DFT results

| Compound | Symmetry | System | Functional | Result |
|---|---|---|---|---|
| Ba2SrMoO6 | P21/c | element: Sr | r2SCAN+U, harmonic, at constant volume | CV at 298 K (harmonic, r²SCAN+U) 207 J/(mol K) |
| LiTiHAs₂O₈ | Pc | element: O | r2SCAN+U, harmonic, at constant volume | CV at 298 K (harmonic, r²SCAN+U) 217 J/(mol K) |
| CuErO₂ | P6₃/mmc | - | r2SCAN+U, harmonic, at constant volume | CV at 298 K (harmonic, r²SCAN+U) 81.2 J/(mol K) |
| TiAlBO₅ | P2₁/c | - | r2SCAN+U, harmonic, at constant volume | CV at 298 K (harmonic, r²SCAN+U) 121.6 J/(mol K) |
| CuLiO₂ | C2/m | - | r2SCAN+U+rVV10, harmonic, at constant volume | CV at 298 K (harmonic, r²SCAN+U) 74.8 J/(mol K) |
| WMg₄O₅ | I4/m | - | harmonic phonons (r2SCAN+U, with PBEsol+U's Born charges) | CV at 298 K (harmonic, r²SCAN+U) 192 J/(mol K); r2SCAN+U lattice heat capacity per unit volume at 298 K in the harmonic approximation 3.24 MJ/(m³·K) |
| TaVO5 | P21/c | element: V | r2SCAN+U, harmonic, at constant volume | CV at 298 K (harmonic, r²SCAN+U) 129.5 J/(mol K) |
| MnCd₃O₄ | Pm3̄m | element: O | r2SCAN+U, harmonic, at constant volume | CV at 298 K (harmonic, r²SCAN+U) 176.8 J/(mol K) |
| MoLi₄O₅ | I4 | - | r2SCAN+U, harmonic, at constant volume | CV at 298 K (harmonic, r²SCAN+U) 184 J/(mol K) |
| CuLi₅O₃ | Imm2 | - | r2SCAN+U, harmonic, at constant volume | CV at 298 K (harmonic, r²SCAN+U) 167.4 J/(mol K) |